PBEsol+DMFT run on Co2NiCu intermetallic in P4mm, no. 99 finished: largest lasting moment of a d shell in the paramagnet = 0.873 μB, largest instantaneous moment of a d shell = 1.632 μB, mass enhancement of the quasiparticles = 2.303
PBEsol+DMFT run on gold nickel oxide (AuNiO2) in C2/c, no. 15, on the lattice of AgNiO2 finished: largest lasting moment of a d shell in the paramagnet = 1.581 μB, largest instantaneous moment of a d shell = 1.737 μB